Simulation summary

Calculations on Sr3PCl3 (Pm-3m, #221) with DFT-HSE06 yield a computed minimum vertical band gap of 2.396 eV.

Calculations on BiSeO (I4/mmm) (at 4 GPa) with SCAN yield a computed minimum vertical band gap of 0.802 eV.